ScAuZn2 (Fm-3m) / DFT-r2SCAN / 3d-projected electron count per Sc site in the occupied bands: 2.5 / occupied Sc 3d band centre relative to EF: -2.20 eV / 5d-projected electron count per Au site in the occupied bands: 9.7 / occupied Au 5d band centre relative to EF: -5.30 eV / 3d-projected electron count per Zn site in the occupied bands: 9.9 / occupied Zn 3d band centre relative to EF: -7.86 eV
K2Sr2USe6 (C2/m) / r2SCAN+rVV10 / 3p-projected electron count per K site in the occupied bands: 6.0 / band center ε_3p − E_VBM of occupied K states: -13.07 eV / 6d-projected electron count per U site in the occupied bands: 2.9 / 5f-projected electron count per U site in the occupied bands: 2.8 / band center ε_5f − E_VBM of occupied U states: -0.90 eV / 4p-projected electron count per Se site in the occupied bands: 4.8